Calculated properties

1. NaYCu2O4 in P4/mmm: PBEsol cell volume (8 atoms) 91.52 Å³
2. CaSiSeO6 in P312: SevenNet-0 (machine-learned potential) unit cell volume (9 atoms) 102.3 Å³
3. Hf$_{3}$S$_{5}$Se in R3: rVV10 cell volume V (hexagonal axes, 27 atoms) 628.9 Å³
4. rutile NbO$_{2}$ in P4$_{2}$/mnm: LDA unit-cell volume (Z = 2) 70.48 Å³, volume per atom 11.75 Å³
5. CaBi$_{2}$ZrO$_{6}$ in P$\bar{6}$m2: PBEsol volume of the unit cell 155.6 Å³, number of atoms in the cell 10
6. rhombohedral perovskite LaGaO$_{3}$: PBE unit-cell volume (hexagonal axes, 30 atoms) 365.5 Å³
7. V$_{3}$SnO$_{8}$ in Immm: PBEsol unit cell volume (24 atoms) 246.5 Å³, volume per atom 10.27 Å³
8. CsKHgSe2 in I-4m2: PBEsol+D3(BJ) cell volume V (10 atoms) 303.5 Å³, volume per atom 30.35 Å³
9. Rb$_{2}$Li$_{2}$SeTe in P4mm: vdW-DF3-opt1 volume of the unit cell 170.2 Å³, number of atoms in the cell 6
10. Zr$_{5}$GaSn$_{2}$ in I4/mcm: r2SCAN cell volume V 692.1 Å³, number of atoms in the cell 32
11. W$_{2}$SSe$_{3}$ in P3m1: r2SCAN+D3(BJ) cell volume V 119.0 Å³, number of formula units Z 1, volume per atom 19.84 Å³
12. LaZnAl$_{2}$Ge in I4mm: r2SCAN unit cell volume (Z = 2) 198.9 Å³, volume per atom 19.89 Å³